samarium cobaltite perovskite(1 2 1) surface, terminated by 4 O over O, from the bulk band edges by r²SCAN+U (remark: 4f levels left out) → surface ionisation energy 6.78 eV